Computed values

| formula | space group | case | theory | remark | energy of cleavage [J m-2] |
|---|---|---|---|---|---|
| CoAlCl$_6$ | C2 | sheet, 3 layers | r2SCAN+rVV10 | - | 0.23 |
| AlPSiS | P3m1 | sheet, 2 layers | r2SCAN+D3(BJ)-ATM | - | 0.26 |
| ZrP$_2$O$_6$F$_2$ | P$\bar{3}$m1 | sheet, 3 layers | vdW-DF2 | - | 0.45 |
| PdZrWSe$_6$ | Cm | sheet, 2 layers | r2SCAN+D3(BJ) | - | 0.49 |
| BaSeS | Cmcm | sheet, 3 layers | rev-vdW-DF2 | - | 0.42 |
| BiSb$_2$GaTe$_6$ | Cm | sheet, 2 layers | rVV10 | - | 0.44 |
| TiSnPtS$_6$ | Cm | sheet, 2 layers | r2SCAN+rVV10 | - | 0.33 |
| ZrPt$_2$Se$_5$Te | Cm | sheet, 2 layers | rVV10 | - | 0.43 |
| Hf$_2$ZrS$_3$Se$_3$ | P31m | sheet, 1 layer | MACE-MPA-0+D3(BJ) (machine-learned potential) | - | 0.44 |
| AsP | P2$_1$/m | sheet, 1 layer | r2SCAN+D3(BJ) | - | 0.29 |
| ordered W$_{0.5}$Mo$_{0.5}$Te$_2$ | Pmn2$_1$ | sheet, 2 layers | r2SCAN+D3(BJ) | - | 0.43 |
| W$_2$Mo$_3$S$_2$Se$_8$ | Cm | sheet, 1 layer | r2SCAN+D3(BJ)-ATM | - | 0.32 |
| Y2CI2 | R-3m | sheet, 2 layers | r2SCAN+D3(BJ) | - | 0.28 |
| SnH$_2$F$_2$ | P2$_1$ | sheet, 1 layer | rVV10 | - | 0.17 |
| ordered InSe$_{0.5}$S$_{0.5}$ | Imm2 | sheet, 1 layer | PET-OMAD-S+D3(BJ) (machine-learned potential) | - | 0.48 |
| Hf2NbTe2 | I4/mmm | sheet, 2 layers | r2SCAN+D3(BJ) | doubtful | 0.58 |
| ZnTe (zinc telluride) | R$\bar{3}$m | sheet, 3 layers | r2SCAN+D3(BJ) | - | 0.31 |
| Hf3TaS2Se6 | P2/m | sheet, 2 layers | rVV10 | - | 0.44 |
| KPb$_2$C$_2$O$_6$F | P6$_3$/mmc | sheet, 1 layer | LDA | - | 0.54 |
| Hf$_2$Pt$_2$S$_3$Se$_5$ | Cm | sheet, 2 layers | PET-OMat-S+D3(BJ) (machine-learned potential) | - | 0.48 |
| TaPtSe$_3$Te | Cm | sheet, 3 layers | r2SCAN+D3(BJ) | - | 0.44 |
| FeNb$_2$S$_6$ | C2/m | sheet, 2 layers | rVV10 | - | 0.46 |
| InSiS3 | C2/m | sheet, 1 layer | HSE06+D3 | doubtful: this method may have relaxed the cell to another structure than the given one | 0.20 |